At the r²SCAN level, AgNO3 (R3c) shows a largest shear thickness coupling k2 of 10.6 %, a largest clamped film e31f of 0.46 C/m² and a largest harvesting figure of 3.2 GPa.
According to r²SCAN and HSE06, EuB4O7 (Pmn21) has a largest shear thickness coupling k2 of 1.2 %, a largest clamped film e31f of 0.67 C/m² and a largest harvesting figure of 5.2 GPa.
At the r²SCAN level, Be4Te3Se (P-4m2) shows a largest shear thickness coupling k2 of 1.8 %, a largest clamped film e31f of 0.27 C/m² and a largest harvesting figure of 1.0 GPa.
At the r²SCAN level, SrLaAl₃O₇ (Cmm2) shows a largest shear thickness coupling k2 of 4.5 %, a largest clamped film e31f of 0.62 C/m² and a largest harvesting figure of 4.0 GPa.
According to r²SCAN+rVV10 and r²SCAN, AgInTeS (Cc) has a largest shear thickness coupling k2 of 3.0 %, a largest clamped film e31f of 0.32 C/m² and a largest harvesting figure of 1.0 GPa.
According to r²SCAN and PBEsol+U, Zn₂Fe₂OTe₃ (P4̄m2) has a largest shear thickness coupling k2 of 4.3 %, a largest clamped film e31f of 0.53 C/m² and a largest harvesting figure of 1.9 GPa.
According to r²SCAN, Li₃NbO₄ (Pmn2₁) has a largest shear thickness coupling k2 of 31.8 %, a largest clamped film e31f of 1.33 C/m² and a largest harvesting figure of 19.0 GPa.
According to r²SCAN, Ga3AlN4 (P-43m) has a largest shear thickness coupling k2 of 1.1 %, a largest clamped film e31f of 0.40 C/m² and a largest harvesting figure of 1.9 GPa.
According to r²SCAN, ZrFeIrAl (F4̄3m) has a largest shear thickness coupling k2 of 0.5 %, a largest clamped film e31f of 0.50 C/m² and a largest harvesting figure of 0.65 GPa.